DFT results

Task: estimate the r2SCAN result for tetragonal LaY₅Ag₄ [P4/mmm, no. 123].
Answer: conventional cell volume 262.0 Å³ and number of atoms in the cell 10

Task: estimate the PET-OMat-S (machine-learned potential) result for hexagonal ZrScInC [P6̄m2, no. 187].
Answer: conventional cell volume (Z = 2) 148.9 Å³

Q: What does r2SCAN give for orthorhombic KBaIr₂Ge₆ [Amm2, no. 38]?
A: The conventional cell volume (20 atoms) is 418.6 Å³.

Task: estimate the r²SCAN+rVV10 result for C10H8N2O2 [Pc].
Answer: conventional cell volume (Z = 2) 394.2 Å³

Task: estimate the r2SCAN result for orthorhombic Be₄Al₄C₂Se₃S₃ [Pmm2, no. 25].
Answer: conventional cell volume 252.2 Å³, number of formula units Z 1 and volume per atom 15.76 Å³

Task: estimate the SevenNet-0 (machine-learned potential) result for tetragonal Pb₆CdSe₇ [I4/mmm, no. 139].
Answer: conventional cell volume 823.3 Å³ and number of atoms in the cell 28

Q: What does PET-OMat-S+D3(BJ) (machine-learned potential) give for orthorhombic GaIn₃Sb₃As [Aem2, no. 39]?
A: The conventional cell volume is 1015 Å³ and the number of formula units Z is 4.

Q: What does PBE give for trigonal ordered Zr₀.₅Ti₀.₅Cu [P3m1, no. 156]?
A: The conventional cell volume (12 atoms) is 190.0 Å³ and the volume per atom is 15.83 Å³.

Q: What does LDA give for rhombohedral Sb₂Te₂S [R3m, no. 160]?
A: The conventional cell volume (hexagonal axes) is 420.7 Å³ and the number of formula units Z is 3.

Q: What does BEEF-vdW give for orthorhombic V₂MoAl [Immm, no. 71]?
A: The conventional cell volume is 115.0 Å³ and the number of atoms in the cell is 8.

Q: What does PBEsol give for orthorhombic TaW₃Al₁₂ [Immm, no. 71]?
A: The conventional cell volume (32 atoms) is 482.5 Å³ and the volume per atom is 15.08 Å³.

Task: estimate the r2SCAN result for orthorhombic KAgZrS₃ [Cmcm, no. 63].
Answer: conventional cell volume (24 atoms) 554.6 Å³